Simulation summary

| Crystal | Symmetry | Case | Theory | Remark | Result |
|---|---|---|---|---|---|
| Fe3TeO8 | P2 | at 300 K | r²SCAN+U | - | median free path (heat carriers) 51 nm; median speed (heat carriers) 3.7 km/s; median lifetime (heat carriers) 11 ps |
| WMoSe4 | P-6m2 | hole-type charge carriers | r²SCAN with spin–orbit coupling | The undoped crystal's own electrons and holes change the coefficient by 10 μV/K or more up to 10¹⁸ per cm³ at 900 K, and the second set's often at heavier doping and lower temperature too. Those values hang on the gap, and on giving electrons and holes the same relaxation time. r2SCAN usually makes a gap too narrow. HSE06 gives these bands a gap of 1.27 eV | Seebeck coefficient at 900 K (doping 1e+18 per cm³) 390 μV/K; Seebeck coefficient at 900 K (doping 1e+19 per cm³) 452 μV/K; Seebeck coefficient at 900 K (doping 1e+20 per cm³) 261 μV/K; Seebeck coefficient at 900 K (doping 1e+21 per cm³) 97 μV/K |
| CaC18 | P-62m | - | r²SCAN+rVV10 | - | states at the Fermi level 0.13 per eV per atom |
| Y2ScInN4 | Cmmm | at 8 GPa | DFT-PBEsol | - | lowest optical phonon at the zone centre (negative if imaginary) 102.4 cm⁻¹ |
| Sc2Br3 | C2/m | - | r²SCAN+rVV10 shifted to the HSE06 gap | - | refractive index at 589 nm (at 31° from c) 1.44; refractive index at 589 nm (along b) 1.92; refractive index at 589 nm (at 12° from a) 2.13 |
| SrCaSeS(10-17) surface | R3m | terminated by a half-occupied layer of Ca, with S beneath, from the bulk band edges | r²SCAN+rVV10 | - | surface electron affinity 1.95 eV |
| cubic iron disulfide (100)/antiperovskite potassium auride oxide (100) junction | - | - | r²SCAN+rVV10 with HSE06 band edges | - | valence offset (film less substrate) -1.47 eV; conduction offset (film less substrate) -0.64 eV |
| Ti2CAs | P63/mmc | - | DFT-r2SCAN | - | resistivity from phonons at 300 K (in the basal plane) 49.66 μΩ cm; resistivity from phonons at 300 K (along c) 32.11 μΩ cm; electron-phonon coupling constant λ 0.727; electrons' mean free path at 300 K 3.123 nm |
| tetragonal double perovskite Sr2GaSbO6 | - | nitrogen at the oxygen position, site 4e at 0 0 0.25 | r²SCAN with HSE06 band edges | - | unpaired electrons (charge +1) 2; unpaired electrons (charge 0) 1; unpaired electrons (charge -1) 0.00 |
| LaNiGa2 | C2/m | - | r²SCAN with the coupling to phonons | - | Sommerfeld coefficient γ in r2SCAN 11.81 mJ/(mol K²) |
| Sc6P2SeS3 | C2/m | - | DFT-r2SCAN | - | bulk modulus 98 GPa |
| CuHg2BSe4 | I-4 | - | r²SCAN with spin–orbit coupling | The undoped crystal's own electrons and holes change the coefficient by 10 μV/K or more up to 10¹⁹ per cm³ at 300 K, up to 10²⁰ at 600 K and up to 10²⁰ at 900 K, and the second set's often at heavier doping and lower temperature too. Those values, of which some even have their sign reversed, hang on the gap, and on giving electrons and holes the same relaxation time. r2SCAN usually makes a gap too narrow | undoped conductivity over relaxation time (a, 300 K) 0.45 ×10¹⁸ per Ω m s; undoped conductivity over relaxation time (a, 600 K) 1.4 ×10¹⁸ per Ω m s; undoped conductivity over relaxation time (a, 900 K) 3.1 ×10¹⁸ per Ω m s; undoped conductivity over relaxation time (c, 300 K) 0.25 ×10¹⁸ per Ω m s; undoped conductivity over relaxation time (c, 600 K) 0.89 ×10¹⁸ per Ω m s; undoped conductivity over relaxation time (c, 900 K) 1.8 ×10¹⁸ per Ω m s |
| manganese dioxide(110) surface | Pbcn | - | DFT-r2SCAN | - | surface energy 1.16 J/m² |
| BaAgAs | P63/mmc | - | r²SCAN and r²SCAN+rVV10 | - | static permittivity 22.3 |
| rhombohedral lithium tantalate (11-20)/cubic lanthanum hafnate (110) interface | - | - | r²SCAN+rVV10 | - | work of separation 1.61 J/m²; shortest distance across 1.94 Å; interface dipole 0.93 eV |
| CaRuN3 | P2/m | - | DFT-r2SCAN | - | resistivity times mean free path along worst axis 35.9 ×10⁻¹⁶ Ω m² |
| Ca2Ta2O7 | C2/m | - | DFT-r2SCAN | - | mean phonon frequency (Ca) 235 cm-1; mean phonon frequency (Ta) 188 cm-1; mean phonon frequency (O) 439 cm-1 |
| Sr2CuO3 | Immm | - | PBEsol+DMFT at 600 K | - | magnetic ions' share of the states at the poorer edge of the gap by DMFT, taken as 0 if there is no gap or a wide band sets it 48 % |
| YZr2Pd9 | P4/mmm | - | DFT-r2SCAN | - | bulk modulus 168 GPa |
| Ti5FeZn4 | P4/mmm | on the lattice of Zr5FeZn4 | DFT-r2SCAN | doubtful | density of states within about 0.2 eV of the Fermi level 0.747 states/eV per atom; spin polarisation near the Fermi level -7.07 %; largest spin moment on one atom 2.544 μB; orbital moment of the most magnetic element 0.057 μB |
| lead(II) oxide | Pnma | - | r²SCAN+rVV10 and r²SCAN | - | electron Frohlich coupling 1.13; electron polaron binding 53 meV; electron polaron mass 0.38 m_e; hole Frohlich coupling 2.74; hole polaron binding 132 meV; hole polaron mass 3.2 m_e |
| PbAs | C2/m | -4.5% uniaxial strain along [001], other dimensions held | rev-vdW-DF2 | - | density of states within about 0.4 eV of the Fermi level 0.253 states/eV per atom; energy relative to the unstrained cell 15.32 meV/atom; uniaxial stress, positive in tension -3.789 GPa |
| Hf4BN3(110) surface | Pm-3m | terminated by a half-occupied layer of Hf2N2, with Hf2BN beneath | DFT-r2SCAN | - | tensile surface stress averaged over directions 1.7 N/m |
| ZnSnSbAs | R3m | - | r²SCAN+rVV10 | - | vibrational free energy (50 K) 24 meV/atom; vibrational free energy (100 K) 18 meV/atom; vibrational free energy (298 K) -43 meV/atom; vibrational free energy (600 K) -197 meV/atom; vibrational free energy (1000 K) -462 meV/atom |